With PBE+D3(BJ), we obtain for VSnS3Se (space group P3m1) a unit cell volume of 123.3 Å³, a number of formula units Z of 1 and a volume per atom of 20.54 Å³.